Calculated properties

orthorhombic cesium lead tribromide (+0.8% uniaxial strain along [010]) was studied in r2SCAN (remark: without LO-TO splitting), where its top zone-centre optical mode equals 148 1/cm. Within PBEsol, Ca1 La2 O6 Ti1 (#148) (remark: without LO-TO splitting) is found to have a top zone-centre optical mode of 683 1/cm. Within PET-MAD-S 1.6 (machine-learned potential), Li1 Na1 Se3 Zr1 (#12) (+0.8% biaxial strain in the (001) plane) (remark: without LO-TO splitting) is found to have a top zone-centre optical mode of 277 1/cm. Li6Sr3Ta2O11 (Pmma) was studied in r2SCAN (remark: without LO-TO splitting), where its top zone-centre optical mode equals 806 1/cm. Within r2SCAN, Ti1 W1 (#227) (remark: without LO-TO splitting) is found to have a top zone-centre optical mode of 266 1/cm. Within rVV10, TiMoS3Se (P3m1) (+2.25% uniaxial strain along [11-20]) (remark: without LO-TO splitting) is found to have a top zone-centre optical mode of 393 1/cm. Within PBEsol, Hg1 Na2 Te2 (#139) (remark: without LO-TO splitting) is found to have a top zone-centre optical mode of 206 1/cm. Cd2 Hg2 Mg1 S6 Zn1 (#8) (-3% biaxial strain in the (001) plane) was studied in r2SCAN (remark: without LO-TO splitting), where its top zone-centre optical mode equals 377 1/cm. Fe1 Ge1 Mn1 (#59) was studied in MACE-MPA-0 (machine-learned potential) (remark: without LO-TO splitting), where its top zone-centre optical mode equals 272 1/cm. Within HSE06, ordered Ge₀.₅Si₂.₅C (#25) (+3.6% uniaxial strain along [100]) (remark: without LO-TO splitting) is found to have a top zone-centre optical mode of 671 1/cm. Within r2SCAN, Zr2Fe2Al (Immm) (+3% uniaxial strain along [100]) (remark: without LO-TO splitting) is found to have a top zone-centre optical mode of 319 1/cm. Ti3WAl2 (P-3m1) was studied in HSE06 (remark: without LO-TO splitting), where its top zone-centre optical mode equals 388 1/cm.